DFT results

crystal; symmetry; method; result
AlAuFe2; I4/mmm; r2SCAN; "magnitude of the spin contribution to the iron magnetic moment in the presence of SOC 2.89 μ_B; net spin moment with SOC 5.42 μB per formula unit"
UCu4Au; F-43m; r2SCAN; magnitude of the spin contribution to the uranium magnetic moment in the presence of SOC 2.00 μ_B
VSn2F6; P-3m1; r²SCAN+U; magnitude of the spin contribution to the vanadium magnetic moment in the presence of SOC 2.31 μ_B
Cu3Bi4SrO12; Im-3; r2SCAN; magnitude of the spin contribution to the copper magnetic moment in the presence of SOC 0.49 μ_B